Computed values

crystal; theory; remark; result
I41/a SrWO4(112) on Fm-3m SnTe(111); r²SCAN+rVV10; -; "work per unit area to separate the interface into two free surfaces 0.34 J/m2; shortest distance across the interface 2.39 angstrom; interfacial dipole energy -0.19 eV"
nickel(111) deposited on indium tantalate (010); r²SCAN+rVV10; this method failed a lab check: a work of adhesion's change between two substrates; "reversible work per unit area to separate the interface into two free surfaces 1.72 J/m2; W_ad (capped at 2γ_metal) 1.72 J/m2; θ_c 108 °"
nickel monosilicide (001)/orthorhombic bismuth vanadate (010) junction; r²SCAN+rVV10; this method failed a lab check: work of separation; work per unit area to separate the interface into two free surfaces 1.64 J/m2
I4/mcm Hf2Ge(101) on Ima2 Ca2Ga2O5(110); r²SCAN+rVV10; this method failed a lab check: work of separation; work per unit area to separate the interface into two free surfaces 2.04 J/m2
titanium disilicide (001) [Fddd]/barium germanate (001) junction, lattice match 2; r²SCAN+rVV10; this method failed a lab check: work of separation; work per unit area to separate the interface into two free surfaces 0.765 J/m2
copper indium diselenide (110)/strontium titanate (110) junction; r²SCAN+rVV10; -; "work per unit area to separate the interface into two free surfaces 0.977 J/m2; shortest distance across the interface 1.99 angstrom; interfacial dipole energy 0.900 eV"
indium(101) deposited on lithium fluoride (110); r²SCAN+rVV10; this method failed a lab check: a work of adhesion's change between two substrates; "reversible work per unit area to separate the interface into two free surfaces 0.35 J/m2; W_ad (capped at 2γ_metal) 0.35 J/m2; θ_c 109 °"
lanthanum dihydride (110)/ThRh3(110) junction; r²SCAN+rVV10; -; "work per unit area to separate the interface into two free surfaces 3.70 J/m2; shortest distance across the interface 1.69 angstrom; CPD -2.48 eV"
lithium arsenide (0001)/hexagonal cadmium selenide (0001)A junction; r²SCAN+rVV10; -; "work per unit area to separate the interface into two free surfaces 1.08 J/m2; shortest distance across the interface 2.59 angstrom; interfacial dipole energy -1.35 eV"
rhombohedral gallium oxide (01-12)/zinc oxide (10-10) junction; r²SCAN+rVV10; -; "work per unit area to separate the interface into two free surfaces 1.35 J/m2; shortest distance across the interface 1.94 angstrom; interfacial dipole energy -0.113 eV"
tantalum tetratelluride (110)/bcc tungsten(100) junction, lattice match 4; r²SCAN+rVV10; -; "work per unit area to separate the interface into two free surfaces 2.80 J/m2; shortest distance across the interface 2.70 angstrom; CPD -0.420 eV"
silver chloride (100)/InGa3N4(010) [wurtzite (11-20)] junction; r²SCAN+rVV10; -; "work per unit area to separate the interface into two free surfaces 1.36 J/m2; shortest distance across the interface 2.19 angstrom; interfacial dipole energy -0.162 eV"
gadolinium aluminate (001)/dicopper tin trisulfide (010) junction; r²SCAN+rVV10; -; "work per unit area to separate the interface into two free surfaces 1.39 J/m2; shortest distance across the interface 2.06 angstrom; interfacial dipole energy -1.45 eV"
zinc selenide (110)/lanthanum scandate (100) junction; r²SCAN+rVV10; -; "work per unit area to separate the interface into two free surfaces 1.18 J/m2; shortest distance across the interface 1.95 angstrom; interfacial dipole energy 1.33 eV"
P213 CoSi(110) on Pnma SnS(100); r²SCAN+rVV10; this method failed a lab check: work of separation; work per unit area to separate the interface into two free surfaces 0.77 J/m2
P-4m2 InGaP2(112) [zincblende (110)] on Fm-3m SrTe(100); r²SCAN+rVV10; -; "work per unit area to separate the interface into two free surfaces 0.39 J/m2; shortest distance across the interface 2.99 angstrom; interfacial dipole energy 0.92 eV"
hafnium germanate (001)/ruthenium monosilicide (100) junction; r²SCAN+rVV10; -; "work per unit area to separate the interface into two free surfaces 1.23 J/m2; shortest distance across the interface 1.89 angstrom; interfacial dipole energy -0.31 eV"
cobalt(0001) deposited on yttrium oxyfluoride (0001); r²SCAN+rVV10; this method failed a lab check: a work of adhesion's change between two substrates; "reversible work per unit area to separate the interface into two free surfaces 0.530 J/m2; W_ad (capped at 2γ_metal) 0.526 J/m2; θ_c 143 °"
FeNi3(110)/dysprosium dihydride (110) junction; r²SCAN+rVV10; -; "work per unit area to separate the interface into two free surfaces 3.41 J/m2; shortest distance across the interface 1.64 angstrom; CPD 2.51 eV"
ruthenium aluminide (110)/AlO2H(100) junction, lattice match 2; r²SCAN+rVV10; this method failed a lab check: work of separation; work per unit area to separate the interface into two free surfaces 0.485 J/m2
Ta2AlC(0001)/Ta3AlC2(0001) junction; r²SCAN+rVV10; -; "work per unit area to separate the interface into two free surfaces 6.96 J/m2; shortest distance across the interface 3.00 angstrom; CPD 0.0537 eV"
yttrium sesquicarbide (110)/tetragonal lead titanate (100) junction; r²SCAN+rVV10; this method failed a lab check: work of separation; work per unit area to separate the interface into two free surfaces 2.94 J/m2
Rb2PtC2(10-10)/zinc oxide (11-20) junction; r²SCAN+rVV10; -; "work per unit area to separate the interface into two free surfaces 0.71 J/m2; shortest distance across the interface 2.63 angstrom; interfacial dipole energy -2.90 eV"
thorium monophosphide (100)/silver(100) junction; r²SCAN+rVV10; -; "work per unit area to separate the interface into two free surfaces 1.44 J/m2; shortest distance across the interface 3.21 angstrom; CPD -1.38 eV"
tetracalcium trialuminate (100)/KGa3(112) junction; r²SCAN+rVV10; -; "work per unit area to separate the interface into two free surfaces 0.82 J/m2; shortest distance across the interface 1.93 angstrom; interfacial dipole energy -1.97 eV"
RbNdO2(0001)/hexagonal molybdenum disulfide (0001) junction; r²SCAN+rVV10; -; "work per unit area to separate the interface into two free surfaces 0.300 J/m2; shortest distance across the interface 3.37 angstrom; interfacial dipole energy -2.70 eV"
P-6m2 WN(0001) on P4/mbm KAlF4(102); r²SCAN+rVV10; this method failed a lab check: work of separation; work per unit area to separate the interface into two free surfaces 0.501 J/m2
NbRuSb(110)/InGaSb2(100) [zincblende (110)] junction; r²SCAN+rVV10; -; "work per unit area to separate the interface into two free surfaces 2.22 J/m2; shortest distance across the interface 2.64 angstrom; interfacial dipole energy -0.03 eV"
Fm-3m Pt(100) on Fm-3m CaSe(100); r²SCAN+rVV10; this method failed a lab check: work of separation; work per unit area to separate the interface into two free surfaces 1.76 J/m2
rhodium(110)/molybdenum(110) junction; r²SCAN+rVV10; -; "work per unit area to separate the interface into two free surfaces 5.34 J/m2; shortest distance across the interface 2.49 angstrom; CPD -0.14 eV"
Ni3Sn4(100)/BaCu4S3(010) junction; r²SCAN+rVV10; this method failed a lab check: work of separation; work per unit area to separate the interface into two free surfaces 1.53 J/m2
cobalt monosilicide (110)/c-BN(110) junction; r²SCAN+rVV10; this method failed a lab check: work of separation; work per unit area to separate the interface into two free surfaces 1.68 J/m2